Calculated properties

compound, space group, functional, result
TlMg6Zn7Te7Se7, R3, r²SCAN, heat of formation -0.90 eV per atom
C8H18N2NiP2S2, P2_1/c, r2SCAN+rVV10, DOS effective mass m_d* of the conduction band 7.7 m0; effective density of states in the conduction band at 300 K 5.4e+20 cm⁻³; gap to the next-higher conduction band 0.00 eV; hole eff. mass 2.6 m0; hole density-of-states effective mass 8.0 m0; effective density of states for holes at T = 300 K 5.7e+20 cm⁻³